Simulation summary

We ran r2SCAN meta-GGA on LaTaN₃ in No. 8 and found that its 46 component of the elastic stiffness tensor in Voigt notation is 7.0 GPa.